[r2SCAN] Co5Ti (#65): volume of the unit cell = 136.9 Å³, number of atoms in the cell = 12, volume per atom = 11.41 Å³
[MS2] Ba6SbB3S12 (#14): unit cell volume = 2271 Å³, number of formula units Z = 4
[r2SCAN] MoHf (#227): volume of the unit cell = 289.2 Å³, number of formula units Z = 8
[SevenNet-l3i5 (machine-learned potential)] Al2MoNi3B4 (#8) (remark: doubtful: it relaxed to a cell whose proportions differ from the given one's by over 8%): unit-cell volume = 199.7 Å³, number of atoms in the cell = 20